Computed values

magnesium orthosilicate (Mg2SiO4) in No. 36 by r2SCAN meta-GGA -> Mg root mean square displacement (1D RMSD) at 0 K 0.050 Å, Si root mean square displacement (1D RMSD) at 0 K 0.040 Å, O root mean square displacement (1D RMSD) at 0 K 0.049 Å
SnCuLa3Se7 in No. 173 by r2SCAN+rVV10 -> La root mean square displacement (1D RMSD) at 0 K 0.038 Å, Cu root mean square displacement (1D RMSD) at 0 K 0.053 Å, Sn root mean square displacement (1D RMSD) at 0 K 0.038 Å, Se root mean square displacement (1D RMSD) at 0 K 0.044 Å